Computed values

With r²SCAN+D3(BJ), we obtain for half-Heusler LiCdSb a unit cell volume (12 atoms) of 291.0 Å³.

Calculations on TiRhZn (space group C2/c) with PBEsol yield a cell volume V (12 atoms) of 169.6 Å³ and a volume per atom of 14.14 Å³.

With r2SCAN, we obtain for Pt₃Cd₂In₂ (space group R3̄m) a conventional cell volume (hexagonal axes, 21 atoms) of 399.6 Å³.

With revPBE, we obtain for ilmenite-type LiTaO3 (space group R-3) a volume of the unit cell (hexagonal axes) of 357.5 Å³, a number of atoms in the cell of 30 and a volume per atom of 11.92 Å³.

With r2SCAN, we obtain for MgCoGe (space group P4/nmm) a unit cell volume (Z = 2) of 90.96 Å³ and a volume per atom of 15.16 Å³.

Calculations on CsCu2Cl3 (space group Cmcm) with SevenNet-0+D3(BJ) (machine-learned potential) (remark: doubtful: it relaxed to a cell whose proportions differ from the given one's by over 8%) yield a volume of the conventional unit cell of 594.4 Å³ and a number of atoms in the cell of 24.

With rev-vdW-DF2, we obtain for Sn₂CGe (space group Pm) a volume of the unit cell (Z = 2) of 169.7 Å³.

Calculations on Nd₆TcO₁₂ (space group R3̄) with r2SCAN yield a cell volume (hexagonal axes) of 863.6 Å³ and a number of atoms in the cell of 57.

With PET-OMat-S (machine-learned potential), we obtain for Mn2Fe2Co (space group Cm) a cell volume (Z = 2) of 107.7 Å³ and a volume per atom of 10.77 Å³.

With rMS-RPBEl, we obtain for MgZn3S3Te (space group Amm2) a conventional cell volume of 370.8 Å³ and a number of formula units Z of 2.

With PBEsol, we obtain for Ca3CuN2O (space group P4/mmm) a unit cell volume of 101.8 Å³, a number of formula units Z of 1 and a volume per atom of 14.55 Å³.

Calculations on MgTi₂C (space group R3̄m) with r2SCAN yield a cell volume (hexagonal axes, 12 atoms) of 184.2 Å³ and a volume per atom of 15.35 Å³.

With HSE06, we obtain for NiPtBi₃ (space group P2₁/m) a cell volume V of 231.5 Å³, a number of formula units Z of 2 and a volume per atom of 23.15 Å³.

Calculations on silicon disulfide (space group P4/nmm) with r2SCAN yield a unit-cell volume (Z = 8) of 669.6 Å³.

Calculations on NiFe (space group P6̄m2) with PBEsol yield a cell volume V of 21.42 Å³, a number of formula units Z of 1 and a volume per atom of 10.71 Å³.

With PET-MAD-S 1.6 (machine-learned potential), we obtain for Ga₅BAs₆ (space group Cm) a cell volume (24 atoms) of 503.4 Å³.

Calculations on Zr₃TaW₈ (space group P3m1) with r2SCAN yield a conventional cell volume of 218.7 Å³, a number of atoms in the cell of 12 and a volume per atom of 18.23 Å³.

Calculations on SbNbO₄ (space group Cmmm) with LDA yield a unit cell volume of 155.8 Å³ and a number of formula units Z of 2.

With r2SCAN, we obtain for Sr₇La₅Os₄O₂₄ (space group P1) a volume of the unit cell (40 atoms) of 591.2 Å³ and a volume per atom of 14.78 Å³.

With PET-OMat-S (machine-learned potential), we obtain for MoNi (space group P4/nmm) a cell volume of 53.40 Å³, a number of formula units Z of 2 and a volume per atom of 13.35 Å³.

With PBEsol, we obtain for Ge₉C₅ (space group R3m) a unit-cell volume (hexagonal axes) of 610.3 Å³ and a number of formula units Z of 3.

With HSE12s, we obtain for TaNbV4 (space group F-43m) a volume of the conventional unit cell of 353.2 Å³ and a number of formula units Z of 4.

With PBEsol, we obtain for FeRuSi₈ (space group Cmmm) a unit cell volume (Z = 2) of 293.9 Å³.

With PET-MAD-S 1.6+D3(BJ) (machine-learned potential), we obtain for Sn₂SSe₃ (space group Pm) a cell volume V of 151.7 Å³ and a number of formula units Z of 1.

Calculations on sodium tetrathiostannate (space group P4̄2₁c) with PBE yield a unit cell volume of 441.0 Å³ and a number of atoms in the cell of 18.

Calculations on ScTaO4 (space group P-4m2) with MACE-MPA-0 (machine-learned potential) yield a volume of the unit cell of 64.60 Å³ and a number of formula units Z of 1.

Calculations on Cs₂SbCl₆ (space group I4₁/amd) with HSE06 yield a cell volume (Z = 8) of 2508 Å³.

With r²SCAN+rVV10, we obtain for La₄Cu₂O₄Se₃ (space group Amm2) a unit cell volume of 502.8 Å³, a number of formula units Z of 2 and a volume per atom of 19.34 Å³.

Calculations on RbMnCrS₂ (space group Cmme) with r2SCAN yield a volume of the unit cell (Z = 4) of 444.0 Å³.

With vdW-DF3-opt2, we obtain for NaLiZnGeSe4 (space group Pc) a unit cell volume (16 atoms) of 408.0 Å³.

Calculations on Ta4Al3Ru (space group Im-3m) with r2SCAN yield a unit-cell volume (Z = 2) of 259.4 Å³.

With PBE, we obtain for Pb₄SSeTe₂ (space group C2/m) a volume of the conventional unit cell (16 atoms) of 506.3 Å³.